When Ag4TiTe4 (I-42m, #121) ((110)-plane biaxial strain: -4.5%) is calculated with r2SCAN, the (110) out-of-plane strain is 4.306 %.